Simulation summary

Task: estimate the r2SCAN meta-GGA result for Li<sub>3</sub>O [Pm-3m, #221].
Answer: volume of the conventional unit cell 55.36 Å³ and number of atoms in the cell 4

Task: estimate the DFT (PBEsol) result for InB2Sb2As [Imm2].
Answer: volume of the conventional unit cell (Z = 2) 249.0 Å³